Calculated properties

## NiSc6N4 (I4/mmm)
r²SCAN results
electrical resistivity due to phonon scattering at 300 K in the direction of highest conductivity, calculated with r²SCAN: 14.60 μΩ·cm
resistivity anisotropy ρ_max/ρ_min (r2SCAN): 10.13
phonon contribution to the resistivity at 77 K (Ziman formula, r2SCAN meta-GGA): 2.36 μΩ·cm
r2SCAN phonon-limited TCR at 300 K: 0.423 % per K
τ_Drude(300 K): 19.7 fs
r2SCAN plasma frequency: 3.45 eV

## LaCu9Zn4 (No. 140)
r²SCAN results
electrical resistivity due to phonon scattering at 300 K in the direction of highest conductivity, calculated with r²SCAN: 21.89 μΩ·cm
resistivity anisotropy ρ_max/ρ_min (r2SCAN): 1.20
phonon contribution to the resistivity at 77 K (Ziman formula, r2SCAN meta-GGA): 4.58 μΩ·cm
r2SCAN phonon-limited TCR at 300 K: 0.351 % per K
Drude momentum relaxation time at T = 300 K calculated with r²SCAN: 9.1 fs
r2SCAN plasma frequency: 4.68 eV

## Ca2PtIn8 (No. 123)
r²SCAN results
electrical resistivity due to phonon scattering at 300 K in the direction of highest conductivity, calculated with r²SCAN: 18.55 μΩ·cm

## ScMo2 (Fd-3m)
r²SCAN results
electrical resistivity due to phonon scattering at 300 K in the direction of highest conductivity, calculated with r²SCAN: 23.16 μΩ·cm